Th3Ni3Sn4 in I-43d
functional: r2SCAN
occupation n_5s per Sn atom: 1.4
occupied Sn 5s band centre relative to E_F: -7.36 eV
occupation n_5p per Sn atom: 2.7
occupied Sn 5p band centre relative to E_F: -2.31 eV

RbPuF5 in P-1
functional: r2SCAN+U
occupation n_4p per Rb atom: 6.0
occupied Rb 4p band center relative to the valence band maximum: -7.88 eV
occupation n_6d per Pu atom: 1.1
occupied Pu 6d band center relative to the valence band maximum: -3.84 eV
occupation n_5f per Pu atom: 4.6
occupied Pu 5f band center relative to the valence band maximum: -1.23 eV

Tl4HgU3O12 in Im-3m
functional: r2SCAN
occupation n_6s per Tl atom: 1.8
occupied Tl 6s band center relative to the valence band maximum: -2.69 eV
occupation n_6p per Tl atom: 0.5
occupied Tl 6p band center relative to the valence band maximum: -2.95 eV
occupation n_5d per Hg atom: 9.9
occupied Hg 5d band center relative to the valence band maximum: -5.25 eV

Zr3Ir2Zn in P4/mmm
functional: r2SCAN
occupation n_4d per Zr atom: 3.1
occupied Zr 4d band centre relative to E_F: -2.93 eV
occupation n_5d per Ir atom: 8.0
occupied Ir 5d band centre relative to E_F: -3.47 eV
occupation n_3d per Zn atom: 9.9
occupied Zn 3d band centre relative to E_F: -7.54 eV

Sc5Sb3N in P6_3/mcm
functional: r2SCAN
occupation n_2p per N atom: 4.2
occupied N 2p band centre relative to E_F: -4.14 eV

Eu3GaP3 in Cmce
functional: r2SCAN+rVV10
occupation n_5d per Eu atom: 1.5
occupation n_4f per Eu atom: 6.8
occupied Eu 4f band centre relative to E_F: -0.34 eV
occupation n_4s per Ga atom: 0.9
occupied Ga 4s band centre relative to E_F: -8.26 eV
occupation n_4p per Ga atom: 1.8

La5RhAg2 in Pnma
functional: r2SCAN
occupation n_5d per La atom: 2.2
occupied La 5d band centre relative to E_F: -1.48 eV
occupation n_4f per La atom: 0.1
occupied La 4f band centre relative to E_F: -1.59 eV
occupation n_4d per Rh atom: 8.2
occupied Rh 4d band centre relative to E_F: -2.97 eV

MnPd12Sn3 in P4/mmm
functional: r2SCAN
occupation n_5p per Sn atom: 2.4
occupied Sn 5p band centre relative to E_F: -4.25 eV

Ca2AuZn2P3 in P6_3/mmc
functional: r2SCAN
occupation n_5d per Au atom: 9.4
occupied Au 5d band centre relative to E_F: -6.17 eV
occupation n_3d per Zn atom: 10
occupied Zn 3d band centre relative to E_F: -8.43 eV
occupation n_3p per P atom: 4.7
occupied P 3p band centre relative to E_F: -3.95 eV

Fe15Co in Pm-3m
functional: r2SCAN
occupation n_3d per Fe atom: 6.8
occupied Fe 3d band centre relative to E_F: -2.34 eV
occupation n_3d per Co atom: 7.8
occupied Co 3d band centre relative to E_F: -2.49 eV

NaSF5 in Pnma
functional: r2SCAN
occupation n_3p per S atom: 1.8
occupied S 3p band center relative to the valence band maximum: -6.29 eV
occupation n_2p per F atom: 5.4
occupied F 2p band center relative to the valence band maximum: -3.65 eV

Y2SnN in R-3m
functional: r2SCAN
occupation n_4d per Y atom: 1.8
occupied Y 4d band centre relative to E_F: -2.64 eV
occupation n_5s per Sn atom: 1.5
occupied Sn 5s band centre relative to E_F: -7.33 eV
occupation n_5p per Sn atom: 2.8
occupied Sn 5p band centre relative to E_F: -2.32 eV

LaNi2SnSb in P4/nmm
functional: r2SCAN
occupation n_5p per Sb atom: 3.4
occupied Sb 5p band centre relative to E_F: -3.90 eV

NaInBr2 in Fd-3m
functional: r2SCAN+rVV10
occupation n_5s per In atom: 1.9
occupied In 5s band center relative to the valence band maximum: -2.34 eV
occupation n_5p per In atom: 0.8
occupation n_4p per Br atom: 5.5
occupied Br 4p band center relative to the valence band maximum: -2.38 eV

AcCoIrO6 in P312
functional: r2SCAN+U
occupation n_5d per Ir atom: 6.1
occupied Ir 5d band center relative to the valence band maximum: -4.91 eV
occupation n_2p per O atom: 4.8
occupied O 2p band center relative to the valence band maximum: -3.35 eV

Nd3Ni2Sn7 in Cmmm
functional: r2SCAN
occupation n_5d per Nd atom: 2.3
occupied Nd 5d band centre relative to E_F: -2.42 eV
occupation n_3d per Ni atom: 9.0
occupied Ni 3d band centre relative to E_F: -2.23 eV
occupation n_5s per Sn atom: 1.4
occupied Sn 5s band centre relative to E_F: -7.62 eV

C14H8O4 in P2_1/c
functional: r2SCAN+rVV10
occupation n_2p per C atom: 2.6
occupied C 2p band center relative to the valence band maximum: -4.93 eV
occupation n_1s per H atom: 0.6
occupied H 1s band center relative to the valence band maximum: -5.99 eV
occupation n_2p per O atom: 4.6
occupied O 2p band center relative to the valence band maximum: -4.10 eV

YTiMnGe2 in I-4m2
functional: r2SCAN
occupation n_4d per Y atom: 2.1
occupied Y 4d band centre relative to E_F: -2.55 eV
occupation n_3d per Ti atom: 3.0
occupied Ti 3d band centre relative to E_F: -1.55 eV
occupation n_3d per Mn atom: 5.7
occupied Mn 3d band centre relative to E_F: -2.55 eV

Hf2Pd2GaBi in I-42d
functional: r2SCAN
occupation n_5d per Hf atom: 2.8
occupied Hf 5d band center relative to the valence band maximum: -2.41 eV
occupation n_4d per Pd atom: 9.1
occupied Pd 4d band center relative to the valence band maximum: -4.20 eV
occupation n_4s per Ga atom: 1.2
occupied Ga 4s band center relative to the valence band maximum: -6.41 eV

KLiYCl5 in C2/c
functional: r2SCAN+rVV10
occupation n_3p per K atom: 6.0
occupied K 3p band center relative to the valence band maximum: -10.93 eV
occupation n_4d per Y atom: 1.6
occupation n_3p per Cl atom: 5.6
occupied Cl 3p band center relative to the valence band maximum: -1.01 eV

RbKAgAs in Ama2
functional: r2SCAN+rVV10
occupation n_4s per As atom: 1.8
occupied As 4s band center relative to the valence band maximum: -9.47 eV
occupation n_4p per As atom: 4.6
occupied As 4p band center relative to the valence band maximum: -0.97 eV

ordered Hg0.5Zn0.5S in Pmc2_1
functional: r2SCAN
occupation n_5d per Hg atom: 10
occupied Hg 5d band center relative to the valence band maximum: -6.41 eV
occupation n_3d per Zn atom: 10
occupied Zn 3d band center relative to the valence band maximum: -6.36 eV
occupation n_3p per S atom: 5.1
occupied S 3p band center relative to the valence band maximum: -2.73 eV

Mn3InC in Pm-3m
functional: r2SCAN
occupation n_3d per Mn atom: 5.6
occupied Mn 3d band centre relative to E_F: -3.09 eV
occupation n_5s per In atom: 1.3
occupied In 5s band centre relative to E_F: -6.87 eV
occupation n_5p per In atom: 2.7
occupied In 5p band centre relative to E_F: -3.38 eV

Ba3MnFe2O8 in P-3m1
functional: r2SCAN+U
occupation n_2p per O atom: 5.2
occupied O 2p band center relative to the valence band maximum: -2.29 eV